DFT results

Within r2SCAN+U, VSbO2 (C2/m) is found to have a resistivity–mean free path product along the worst axis of 101 ×10⁻¹⁶ Ω m² and a current spin polarization of -19 %.
Within r²SCAN, GaIn5Ca (P4/mmm) is found to have a resistivity–mean free path product along the worst axis of 14.2 ×10⁻¹⁶ Ω m².